{"compound": "ZrxMn1−xO2 (x = 0.625)", "space_group": "P2_1/c", "system": "chemically disordered alloy", "method": "r2SCAN meta-GGA", "remark": "The cell didn't keep the structure that is given, since its atoms lie 0.29 Å (rms) from their sites, so its values are those of a distorted form", "density [g/cm^3]": 5.57}
{"compound": "BaV4O8", "space_group": "C2/m", "method": "r2SCAN+U", "saturation magnetization [T]": 0.37}
{"compound": "orthorhombic TaNiSe3", "space_group": "Ama2", "method": "HSE06 hybrid DFT", "calculated bandgap energy [eV]": 0.00}
{"compound": "MnFeSiO4", "space_group": "Pnma", "method": "HSE06 hybrid DFT", "highest Mn on-site moment magnitude within atom-centered spheres [Bohr magnetons]": 4.23, "highest Fe on-site moment magnitude within atom-centered spheres [Bohr magnetons]": 3.50}